Simulation summary

Zn2SnSiN4 (Pc)
functional: r2SCAN+rVV10
volume of the unit cell: 187.2 Å³
number of formula units Z: 2
volume per atom: 11.70 Å³

trigonal HgZn2SeTe2 (P3m1)
functional: PBEsol
unit cell volume: 168.6 Å³
number of formula units Z: 1

SbOCl (P21/m)
functional: r2SCAN+D4
unit cell volume (Z = 2): 134.4 Å³

cubic Ti7Mn4Co4Ga (P-43m)
functional: r2SCAN
volume of the unit cell (16 atoms): 202.7 Å³

monoclinic Pu(OH)2Br (P2_1/m)
functional: r2SCAN
volume of the conventional unit cell (12 atoms): 161.8 Å³
volume per atom: 13.48 Å³

trigonal Pd9AlSn2 (P-3m1)
functional: r2SCAN
volume of the conventional unit cell (12 atoms): 186.4 Å³

hexagonal NbRuPd (P6_3/mmc)
functional: r2SCAN
unit cell volume (6 atoms): 92.32 Å³

ScTiMn4 (F-43m)
functional: mBEEF
remark: doubtful
unit cell volume: 321.1 Å³
number of formula units Z: 4

hexagonal Hf6ZnAl2 (P-62m)
functional: r2SCAN
volume of the unit cell (Z = 1): 179.9 Å³
volume per atom: 19.99 Å³

monoclinic Cd4SiS6 (Cc)
functional: r2SCANh
unit-cell volume: 1027 Å³
number of formula units Z: 4

triclinic Fe9O10 (P-1)
functional: r2SCAN+U+rVV10
unit-cell volume (19 atoms): 196.5 Å³

cubic LiH (Fm-3m)
functional: PBE+D3(BJ)
conventional cell volume: 59.30 Å³
number of atoms in the cell: 8

orthorhombic ScVB4 (Cmmm)
functional: r2SCAN
volume of the unit cell: 220.1 Å³
number of atoms in the cell: 24
volume per atom: 9.170 Å³

cubic Ge (Ia-3)
functional: PBEsol
unit cell volume (16 atoms): 333.5 Å³
volume per atom: 20.84 Å³

tetragonal V2N (P4_2/mnm)
functional: SevenNet-l3i5 (machine-learned potential)
volume of the conventional unit cell (6 atoms): 63.34 Å³

orthorhombic Ga4Te3S (Cmmm)
functional: PET-OMAD-S (machine-learned potential)
unit cell volume: 799.2 Å³
number of atoms in the cell: 32

monoclinic Ca2CeHfN4 (P2/m)
functional: r2SCAN
volume of the unit cell: 114.3 Å³
number of formula units Z: 1
volume per atom: 14.29 Å³

tetragonal PbSn4Te5 (I4/mmm)
functional: RPBE
unit cell volume (20 atoms): 701.4 Å³

orthorhombic AgAuCu2Al8 (C222)
functional: r2SCAN
unit cell volume (24 atoms): 382.4 Å³
volume per atom: 15.93 Å³

hexagonal Cr2CN (P-6m2)
functional: PBE
cell volume: 65.51 Å³
number of atoms in the cell: 8

orthorhombic Hg3ZnSTeSe2 (Amm2)
functional: r2SCAN
conventional cell volume: 453.8 Å³
number of formula units Z: 2

monoclinic Cu2CdSiTeSe3 (Cm)
functional: r2SCAN
unit cell volume (16 atoms): 379.7 Å³

tetragonal WPt4 (I4/m)
functional: LAK
volume of the unit cell (10 atoms): 158.1 Å³
volume per atom: 15.81 Å³

monoclinic Th2NiIr (P2_1/m)
functional: r2SCAN
conventional cell volume: 181.4 Å³
number of formula units Z: 2

orthorhombic IrSbSe (Pmn2_1)
functional: r2SCAN
volume of the conventional unit cell (6 atoms): 125.6 Å³

CoNiCuSn2 (P3m1)
functional: CHGNet 0.3.0 (machine-learned potential)
unit cell volume (5 atoms): 80.65 Å³

cubic AgTe3 (Im-3m)
functional: PBE
volume of the unit cell: 232.1 Å³
number of atoms in the cell: 8

monoclinic ZnCd2Hg2Se2Te3 (Cm)
functional: HSE06
unit cell volume: 629.6 Å³
number of atoms in the cell: 20

monoclinic Co3Ni2Si5 (C2/m)
functional: r2SCAN
unit-cell volume: 210.5 Å³
number of formula units Z: 2

tetragonal Ca2Pd3GaSi4 (P-4m2)
functional: r2SCAN
unit cell volume: 175.4 Å³
number of atoms in the cell: 10

cubic Ag12RuO4(PO4)3 (F23)
functional: r2SCAN
conventional cell volume (128 atoms): 1784 Å³
volume per atom: 13.94 Å³

orthorhombic Sc3Cu3Zn (Cmcm)
functional: r2SCAN
conventional cell volume (28 atoms): 479.4 Å³